First-principles data

| formula | space group | system | theory | remark | result |
|---|---|---|---|---|---|
| chalcopyrite LiInTe2 | I-42d, #122 | - | AMSET without the carriers' screening of phonons (r2SCAN's bands fitted to HSE06's, with spin-orbit coupling) | - | n-type carrier mobility at 600 K computed with AMSET 35 cm2/V·s; n-type PF_max at 600 K calculated with AMSET 6.1 μW/(cm K²); thermoelectric power from AMSET for 10¹⁹ electrons/cm³ at 600 K -272 uV/K; peak n-type ZT at 600 K with an assumed lattice thermal conductivity 0.24; μ_e (AMSET, 600 K, second-best axis) 39 cm2/V·s; polar optical phonon scattering rate of electrons in the pure crystal at 600 K 121.6 per ps |
| Co6 Cr1 Mo2 Zn3 | Cmmm, #65 | - | HSE | - | V/N 11.6 Å³ per atom |
| Ni4 Sc1 Sn1 | F-43m, #216 | - | r²SCAN | - | DOS at E_F 0.72 per eV per atom |
| Ir3 Mn1 Ti4 | I4/mmm, #139 | - | r²SCAN | - | ρλ along the worst axis 15.5 ×10⁻¹⁶ Ω m² |
| As2 Pd7 Se2 | C2/m, #12 | - | r²SCAN | - | ε_2^inter(3 eV) 11; ε_2^inter(5 eV) 6.6 |
| Au1 K1 S5 | Ibam, #72 | interstitial H (H_i) | r2SCAN with HSE06 band edges | - | (0/+1) thermodynamic transition level above the valence band edge 0.93 eV; (0/+1) thermodynamic transition level below the conduction band edge 1.69 eV; (-1/0) thermodynamic transition level above the valence band edge 1.36 eV; (-1/0) thermodynamic transition level below the conduction band edge 1.26 eV |
| Ca3Cu2Si4 | C2/m | - | r²SCAN | - | ε_2^inter(0.5 eV) 13; ε_2^inter(0.75 eV) 23; ε_2^inter(1 eV) 15; ε_2^inter(1.25 eV) 11; ε_2^inter(1.5 eV) 9.7; ε_2^inter(2 eV) 12 |
| Co2 Mn1 Pt8 | C2/m, #12 | - | r²SCAN | - | magnetization M 0.97 Bohr magnetons per atom |
| Ruddlesden-Popper Ba2SnO4 | - | wavelength: 248, thickness: 2000, diameter: 50, bias: 3, gap: HSE06, bands: semilocal | AMSET (on r2SCAN's bands) | - | electron mobility in the photodiode 51.4 cm2/V·s; hole drift mobility in the photodiode 3.7 cm2/V·s |
| Ag7 Sr2 | Cmcm, #63 | - | r²SCAN | - | E_f -0.20 eV per atom |
| K1 Lu1 O2 | R3m, #160 | - | HSE | - | computed energy gap 5.38 eV |
| YTi2Si4 | Immm | - | r²SCAN | - | DOS at E_F 0.47 per eV per atom |
| F5 Fr2 O1 Rb1 Zr1 | I4mm, #107 | - | r²SCAN | - | r2SCAN gap without SOC 5.12 eV |
| ordered Hf0.5Zr0.5Co | P4/mmm, #123 | - | r²SCAN | - | N(E_F) with SOC 0.45 per eV per atom; atomization energy per atom with SOC 5.59 eV per atom |
| α-SnWO4(010) with a rhombohedral RhF3(01-12) overlayer | - | - | r2SCAN+rVV10 | - | interface separation energy 1.41 J/m²; shortest interatomic distance across the interface 2.16 Å; interface dipole Δ 3.19 eV |
| MgMn3Se3Te | P3m1 | - | r²SCAN | not the ground state | lowest zone-center optical phonon frequency (negative if imaginary) 31.98 1/cm |